Computed values

B2 ScPt (Pm-3m); r²SCAN+D4; volume of the unit cell (Z = 1) 35.12 Å³; volume per atom 17.56 Å³
Zr3IrCoNiAl3 (P-62c, no. 190); SevenNet-0 (machine-learned potential); unit cell volume (Z = 2) 298.6 Å³
LaTh3Zn2 (Fmm2, no. 42); PET-MAD-S 1.6 (machine-learned potential); volume of the conventional unit cell 653.3 Å³; number of atoms in the cell 24
W2CrOsO12 (Imm2, no. 44); PBE; volume of the conventional unit cell 427.2 Å³; number of formula units Z 2